DFT results

Q: What does r2SCAN give for a random mixed crystal of SrZr₀.₃₇₅Hf₀.₆₂₅O₃ [Pnma]?
A: The mixing energy is 0.2 meV/atom, the interaction parameter is 0.005 eV per shared site, the density is 6.80 g/cm³ and the volume above Vegard's law is 0.0 %.

Task: estimate the r2SCAN with HSE06 band edges result for a substitutional Ni impurity at the Sb site (Ni(Sb)) in monoclinic BiSb₃O₉ [P2₁/m] (site 4f at 0.47 0.01 0.7).
Answer: transition level above valence band (+3/+2) 0.18 eV, transition level below conduction band (+3/+2) 3.50 eV, transition level above valence band (0/-1) 1.34 eV, transition level below conduction band (0/-1) 2.34 eV, transition level above valence band (-1/-2) 1.44 eV and transition level below conduction band (-1/-2) 2.24 eV